DFT results

According to r²SCAN, the (0001) facet of rhombohedral CaZrO3 (space group R-3, #148) (slab: large) has an E_ads(F) with this run's functional of 1.24 eV.